| Crystal | Space group | System | Theory | Defect formation energy E_form of a closely spaced antisite pair [eV] |
|---|---|---|---|---|
| Mg₂PtSi | P6₃/mmc, No. 194 | Mg–Si exchange defect, charge: 0 | r2SCAN meta-GGA | 1.29 |
| Cu₂ZnIn₂S₅ | Cm, No. 8 | Cu–Zn exchange defect, charge: 0 | r2SCAN meta-GGA | 0.02 |